When HfTl2Br5I in I4mm, tetragonal is calculated with rev-vdW-DF2, the volume of the unit cell (Z = 2) is 601.0 Å³.
When silver antimony ditelluride in P-3m1, trigonal is calculated with r2SCAN+rVV10, the volume of the unit cell (8 atoms) is 236.8 Å³.
We ran mBEEF on SnGaAuS4 in I-4, tetragonal and found that its volume of the unit cell (Z = 2) is 338.2 Å³.
When PdPtTa2 in Amm2, orthorhombic is calculated with DFT (PBEsol), the volume of the unit cell (8 atoms) is 129.3 Å³.
We ran r2SCAN meta-GGA on CuNb2 in P4/nmm, tetragonal and found that its volume of the unit cell is 96.42 Å³ and its number of atoms in the cell is 6.
We ran SevenNet-0+D3(BJ) (machine-learned potential) on Ga2GeSiO7 in Cm, monoclinic and found that its volume of the unit cell is 247.5 Å³ and its number of formula units Z is 2.
We ran rigid-ion Morse (force field) on Al4SiO8 in C2/m and found that its volume of the unit cell (26 atoms) is 240.1 Å³.
When Rb2Tm2ZrS6 in C2/m is calculated with r2SCAN+rVV10, the volume of the unit cell (Z = 2) is 600.2 Å³.
When CdZnZr4C2 in P-6m2, hexagonal is calculated with DFT (PBEsol), the volume of the unit cell is 137.8 Å³ and the number of atoms in the cell is 8.
When gallium(III) antimonide in P2/m, monoclinic is calculated with DFT (PBEsol), the volume of the unit cell (Z = 1) is 45.84 Å³.
We ran SevenNet-0+D3(BJ) (machine-learned potential) on TlHg2LiSe4 in I-42m, tetragonal and found that its volume of the unit cell (16 atoms) is 445.7 Å³.
When Ta2W in P-3m1, trigonal is calculated with DFT (PBE), the volume of the unit cell is 52.36 Å³ and the number of formula units Z is 1.